rigid-ion Morse (force field) run on Ti3Zn2O8 [R-3m, No. 166] finished: conventional cell volume (hexagonal axes) = 442.9 Å³, number of atoms in the cell = 39, volume per atom = 11.36 Å³